Computed values

CeGe₃Ir in I4mm, tetragonal; DFT (r2SCAN); K0: 111 GPa
t-zirconia; DFT (r2SCAN); K0: 188 GPa [measured: ZrO2 (ZrO2 type, 7-coordinated, P21/c): bulk modulus = 210 GPa]
CuMn₂O₆ in P-31m, trigonal; r²SCAN+U; K0: 165 GPa
Mg2ZnSeS2 in Cmc21; r²SCAN+rVV10; K0: 63 GPa
BMn₃O₅ in Pbam, orthorhombic; r²SCAN+U; K0: 162 GPa
AuDyGe in P6₃mc, hexagonal; DFT (r2SCAN); K0: 104 GPa
lanthanum monoiodide (LaI) in P6₃/mmc, hexagonal; r²SCAN+rVV10; K0: 48 GPa
CGa₆Hf₁₀ in P-31m, trigonal; DFT (r2SCAN); K0: 134 GPa
Pd₁₂ScY₃ in P4/mmm, tetragonal; DFT (r2SCAN); K0: 142 GPa
magnesium indium oxide (MgIn₂O₄) in Imma, orthorhombic; DFT (r2SCAN); K0: 156 GPa
ErIrGe in Pnma; DFT (r2SCAN); K0: 152 GPa
Fe₄MoZr in F-43m, cubic; DFT (r2SCAN); K0: 160 GPa